Calculated properties

Calculations on Al4P2AsSb (R3m) with GGA-PBE yield a conventional cell volume (hexagonal axes) of 568.1 Å³ and a number of formula units Z of 3.